DFT results

| Formula | Symmetry | System | Theory | Result |
|---|---|---|---|---|
| ordered In0.75Ga0.25Se0.75S0.25 | Cm | - | r2SCAN+D3(BJ) | min. Se–1NN distance 2.455 Å; longest center-to-vertex distance in the Se coordination polyhedron 2.653 Å |
| BiIn2Se4 | Imma | - | r2SCAN+rVV10 | atomic volume 29.2 Å³ per atom |
| K3PdPu2O9 | P-3m1 | - | r²SCAN | Fermi-level density of states g(EF) in the presence of SOC 0.31 per eV per atom |
| ordered Mg0.2Cd0.8O | I4/mmm | (110) surface plane, thickness t = 4.6 Å | SevenNet-0 (machine-learned potential) | surface energy per unit area 0.51 J/m2 |
| Hf6RuN | P-1 | - | r²SCAN | principal EFG component Vzz at the Ru site 13.6 ×10²¹ V/m²; asymmetry parameter η of the Ru EFG tensor 0.11; magnitude of CQ(Ru) 151 MHz; highest ν_NQR(Ru) 45.1 MHz; principal EFG component Vzz at the N site -1.66 ×10²¹ V/m²; asymmetry parameter η of the N EFG tensor 0.80 |
| K2PbPaS4 | P2/m | - | r2SCAN+rVV10 | magnetization M 0.00 μ_B/atom |
| La3IrIn | P21/m | - | r²SCAN | CIELAB lightness 78; a* 2; colour coordinate b* 5; colour coordinate C* (CIELAB) 6 |
| Yb2Pt | Pnma | - | r²SCAN | atomic volume 24.4 Å³ per atom |